{"formula": "Cr2MgO4", "sg": "#63", "xc": "revPBE", "remark": "in its own antiferromagnetic order", "total magnetization [μB per formula unit]": 0.00}
{"formula": "Ca3FeN3", "sg": "#176", "xc": "revPBE", "total magnetization [μB per formula unit]": 0.00}
{"formula": "GeMn2Ni4Zn", "sg": "#12", "xc": "SCAN", "remark": "another spin order may be lower", "total magnetization [μB per formula unit]": 8.88}
{"formula": "Al3GaLu2O12Sc2", "sg": "#2", "xc": "HSE06 hybrid DFT", "total magnetization [μB per formula unit]": 0.00}
{"formula": "GaNb7Zr2", "sg": "#123", "xc": "DFT (PBE)", "total magnetization [μB per formula unit]": 0.00}
{"formula": "SiS2", "sg": "Ibam", "xc": "HSE06 hybrid DFT", "total magnetization [μB per formula unit]": 0.00}
{"formula": "MgNa6O16S4", "sg": "#1", "xc": "r2SCAN+rVV10", "total magnetization [μB per formula unit]": 0.00}
{"formula": "CsRbPuO2Br4", "sg": "Cm", "xc": "DFT (PBEsol)", "remark": "another spin order may be lower", "total magnetization [μB per formula unit]": 2.00}
{"formula": "Br6Cs2U", "sg": "#225", "xc": "TPSSh", "total magnetization [μB per formula unit]": 2.00}
{"formula": "Au2In4Np2Y3", "sg": "#55", "xc": "r2SCAN meta-GGA", "remark": "the magnetic order is undecided", "total magnetization [μB per formula unit]": 9.04}
{"formula": "Fe6Ge4Si2Ti", "sg": "#191", "xc": "HSEsol", "total magnetization [μB per formula unit]": 0.22}
{"formula": "O28Si8Ti7V", "sg": "#5", "xc": "r2SCAN+U", "remark": "the magnetic order is undecided", "total magnetization [μB per formula unit]": 0.00}